First-principles data

ScGaK2O4 (space group P2/m) by LDA (remark: doubtful) → hole effective mass m_h* harmonically averaged over directions 1.014 m_e
Zn7MgS5Se3 (space group P3m1) by AM05 → hole effective mass m_h* harmonically averaged over directions 0.398 m_e
Mo2O2ICl7 (space group P1), at 0.5 GPa by rev-vdW-DF2 (remark: doubtful) → hole effective mass m_h* harmonically averaged over directions 2.009 m_e
GeSb2Te4 (GST-124), 2D sheet, ε_xx = +2%, other strain components zero, x ∥ shortest lattice vector by GGA-PBEsol (remark: doubtful: the gap is so narrow that the bands may be inverted) → hole effective mass m_h* harmonically averaged over directions 0.226 m_e
ThCs2Cl6 (space group Fm-3m) by r²SCAN (remark: doubtful) → hole effective mass m_h* harmonically averaged over directions 2.535 m_e
Ba4Zn2PNAs2 (space group Pm), -1.5% biaxial strain in the (001) plane by r²SCAN (remark: doubtful) → hole effective mass m_h* harmonically averaged over directions 0.333 m_e
Ga3Al5Sb4As4 (space group Cm) by TASK → hole effective mass m_h* harmonically averaged over directions 0.223 m_e
Cs4H4TeSSe2 (space group Cm) by HSE (remark: doubtful: it relaxed to a cell whose proportions differ from the given one's by over 8%) → hole effective mass m_h* harmonically averaged over directions 1.102 m_e, G_Hill 3.53 GPa, aggregate Young's modulus Y (VRH) 9.31 GPa, maximum zone-centre phonon frequency ω_max of the modelled cell 2674 1/cm, ΔE_mix vs. P1 Cs2H2SSe and P1 Cs2H2TeSe 0.883 meV atom⁻¹, Poisson's ratio (Voigt–Reuss–Hill average) 0.319
Zn3Cd2S3Se2 (space group R3m) by GGA-PBEsol → hole effective mass m_h* harmonically averaged over directions 0.288 m_e, G_Hill 23.67 GPa, aggregate Young's modulus Y (VRH) 63.15 GPa, elastic stiffness c11 92.79 GPa, elastic stiffness c12 46.75 GPa
3R-silver aluminium oxide, uniaxial [11-20] strain of +0.75% by LDA (remark: doubtful) → hole effective mass m_h* harmonically averaged over directions 1.124 m_e
CsRbBr2F12 (space group R-3m) by GGA-PBEsol (remark: doubtful) → hole effective mass m_h* harmonically averaged over directions 7.770 m_e
LiIrO2 (space group R-3m) by r2SCAN+D3(BJ) → hole effective mass m_h* harmonically averaged over directions 2.348 m_e
HfInAlMgO6 (space group R3) by WC → hole effective mass m_h* harmonically averaged over directions 2.966 m_e
AlGa2ScN4 (space group Pmm2) by rVV10 (remark: doubtful) → hole effective mass m_h* harmonically averaged over directions 1.410 m_e
Gd2CN2O2 (space group P-3m1), -0.75% (0001) biaxial strain by HSE (remark: doubtful) → hole effective mass m_h* harmonically averaged over directions 2.762 m_e
ZrAlNaO4 (space group I-4) by GGA-PBEsol → hole effective mass m_h* harmonically averaged over directions 3.392 m_e, G_Hill 20.01 GPa, aggregate Young's modulus Y (VRH) 51.20 GPa, elastic stiffness c11 67.24 GPa, elastic stiffness c12 26.41 GPa
BeCu2SiTeSe3 (space group P1) by GGA-PBEsol → hole effective mass m_h* harmonically averaged over directions 0.256 m_e
Li3PSe4 (space group Pmn21), -2.4% biaxial strain in the (010) plane, other dimensions held by r²SCAN (remark: doubtful) → hole effective mass m_h* harmonically averaged over directions 1.242 m_e
BiCaTe2Br (space group C2/m) by GGA-PBEsol → hole effective mass m_h* harmonically averaged over directions 1.532 m_e
CdLi4N2 (space group R-3m) by r²SCAN → hole effective mass m_h* harmonically averaged over directions 1.209 m_e
BiSbTe5 (space group Cm) by rVV10 (remark: doubtful: the gap is so narrow that the bands may be inverted) → hole effective mass m_h* harmonically averaged over directions 0.272 m_e
AuKRbSb (space group Ama2) by GGA-PBEsol (remark: doubtful) → hole effective mass m_h* harmonically averaged over directions 1.220 m_e
KRbLaBiSe4 (space group P2/m) by r2SCAN+D3(BJ)-ATM (remark: doubtful) → hole effective mass m_h* harmonically averaged over directions 0.868 m_e
NaKRbSb (space group P63mc) by MS-PBEl (remark: doubtful: the cell isn't fully relaxed) → hole effective mass m_h* harmonically averaged over directions 0.762 m_e